Calculated properties

Mg$_3$Zn$_3$Y$_4$Mn$_2$ (I4/mmm) by PBEsol+SOC (remark: another spin order may be lower) -> net magnetic moment per f.u. 6.45 μ_B
Li$_2$PbZn$_3$Cl$_{12}$ (P$\bar{3}$1m) by rev-vdW-DF2 -> magnetic moment per formula unit 0.00 μB
Pb$_2$FeSi$_2$O$_7$ (P$\bar{4}$2$_1$m) by PBE+U -> total spin moment per formula unit 0.00 μB
magnesium selenide (Pm$\bar{3}$n) by r2SCAN+rVV10 -> total spin moment 0.00 μB per formula unit
Bi4CdSe7 (P-3m1) by HSE06+D3 -> net magnetisation 0.00 μB per formula unit
cubic Laves phase HfV$_2$ by BEEF-vdW -> magnetic moment per formula unit 0.00 μB
Zn$_4$Se$_2$I$_3$Br (Pmm2) by HSE06+D3 -> magnetic moment 0.00 μB per formula unit
RuCoSi$_2$ (P2$_1$) by r²SCAN (remark: other calculations of this phase find no net moment) -> total magnetic moment 1.00 μB/formula unit